First-principles data

## monoclinic Ir-Co-Ni compound IrCo2Ni2 (C2/m)
PBEsol results
total magnetization per formula unit: 4.62 μ_B